Calculated properties

Compound, Space group, System, Method, Remark, Result
Pd₂RuTa, "P4/mmm, no. 123", "Fe substitutional on Ru, 1-in-8 replacement", PBEsol+DMFT, -, maximum PM-phase persistent d-shell moment 2.188 Bohr magnetons; largest unscreened (instantaneous) d-shell local moment 2.489 Bohr magnetons
BeTe₄Zn₃, "P-43m, no. 215", "Cr substitutional on Zn, at the defect's most favorable μ limit", r2SCAN+rVV10 with HSE06 band edges, -, defect formation energy E^f for a mid-gap Fermi level 0.92 eV
AgAl₃As₂Se₂, "P-4m2, no. 115", "vanadium substitutional on Al, Wyckoff position 2f (0.5, 0.5, 0.26), growth conditions most favorable for the defect", r2SCAN with HSE06 band edges, further charges may be stable, formation energy E_f of the defect with charge +2 for a Fermi level at the top of the valence band 1.26 eV; formation energy E_f of the defect with charge +1 for a Fermi level at the top of the valence band 0.80 eV; formation energy E_f of the defect with charge 0 for a Fermi level at the top of the valence band 1.05 eV; formation energy E_f of the defect with charge -1 for a Fermi level at the top of the valence band 2.45 eV; formation energy E_f of the defect with charge -2 for a Fermi level at the top of the valence band 5.34 eV
Ag₄BaSb₂, "R-3m, no. 166", -, DFT (PBEsol), -, volume per atom 23.6 Å³/atom
Sc6FeCo5, Immm, -, r2SCAN meta-GGA, -, shear modulus 58.4 GPa; modulus of elasticity in tension 146 GPa; ν 0.25; density ρ 5.48 g cm⁻³; inverse volume compressibility 98.1 GPa; universal anisotropy 0.04
F₄NaNd, "P3, no. 143", -, "at 0 K, r2SCAN", -, largest linear electro-optic coefficient at constant strain 1.24 pm/V; n³r^S in the optimum orientation 4.3 pm/V; highest ratio of constant-strain n³r to relative permittivity along the field 0.61 pm/V
AsY₂Zn, "Amm2, no. 38", -, r2SCAN meta-GGA, -, plasma frequency ωp 2.63 eV; root mean square (RMS) electron velocity on the Fermi surface 3.71 ×10⁵ m/s; bulk resistivity × electron mean free path 27.8 ×10⁻¹⁶ Ω m²; minimum unscreened plasma frequency 1.57 eV; maximum plasma frequency 3.80 eV; product of bulk resistivity and mean free path (ρ0λ) along the optimal axis 13.6 ×10⁻¹⁶ Ω m²
B₄Ca₂Rh₅, "Fmmm, no. 69", -, r2SCAN meta-GGA, -, shortest Rh–B distance 2.10 Å; shortest Ca–B distance 2.99 Å
silver tetracyanoborate, "P-43m, no. 215", -, DFT (PBEsol), -, wavenumber of the lowest-lying optical phonon at the Brillouin zone centre (negative if imaginary) 54.85 cm⁻¹; average electronic part of the relative permittivity 2.632; directionally averaged long-wavelength refractive index 1.622; extraordinary minus ordinary refractive index 0.000
Mn₈Ru₃W, "P3m1, no. 156", -, r2SCAN meta-GGA, -, formation energy per atom 0.09 eV atom⁻¹
calcium ferrite-type strontium scandate, -, "N substitutional on O, 4c site (0.29, 0.25, 0.84)", r2SCAN with HSE06 band edges, -, acceptor ionization energy (0/-1) 1.91 eV; trap depth Ec − Et (0/-1) 3.24 eV
Mg2Al2Te2Se3, P-3m1, holes, r2SCAN+SOC, -, peak τ-scaled power factor σS²/τ at 300 K 6.1 ×10¹⁰ W/(m K² s); peak τ-scaled power factor σS²/τ at 600 K 16 ×10¹⁰ W/(m K² s); peak τ-scaled power factor σS²/τ at 900 K 25 ×10¹⁰ W/(m K² s)